At the PBEsol+DMFT level, MoS2Se2V (space group P3m1) (external pressure of 2 GPa) shows a largest local d moment surviving at long times in the paramagnet of 0.508 Bohr magnetons, an instantaneous d-shell moment (maximum over sites) of 1.841 Bohr magnetons and a quasiparticle mass enhancement 1/Z of 1.467.